Calculated properties

TiBaP2S8 [No. 147] | DFT-r2SCAN | average Ba Bader charge 1.57 e | average Ti Bader charge 1.86 e | average P Bader charge 1.56 e | average S Bader charge -0.82 e
TcHg2Br8 [No. 12] | r2SCAN+rVV10 | average Hg Bader charge 0.75 e | average Tc Bader charge 1.42 e | average Br Bader charge -0.37 e